Calculated properties

[r2SCAN] Ca5Ga2N4 (space group Cmce): heat capacity per unit mass at 300 K = 0.602 J/g·K, Cel = 1 J/(mol K)
[r2SCAN+rVV10] Y3BiS6 (space group R-3): molar heat capacity at constant volume at 50 K = 66 J/(mol K), molar heat capacity at constant volume at 100 K = 146 J/(mol K), molar heat capacity at constant volume at 200 K = 212 J/(mol K), molar heat capacity at constant volume at 298 K = 231 J/(mol K), molar heat capacity at constant volume at 600 K = 245 J/(mol K), molar heat capacity at constant volume at 1000 K = 248 J/(mol K)
[PBEsol+DMFT] Ag4Ru5 (space group #139): coefficient of the T-linear term in the electronic heat capacity = 24.867 mJ/(mol K²)
[r2SCAN] Pt2ScZr3 (space group #26): distance to the convex hull = 0.0 meV per atom, cohesive energy of the solid = 6.32 eV/atom, density of states at the Fermi energy = 0.48 per eV per atom, Sommerfeld constant without mass enhancement = 6.78 mJ/(mol K²), ρ_calc = 9.44 g cm⁻³, energy of formation including the spin-orbit interaction = -0.911 eV/atom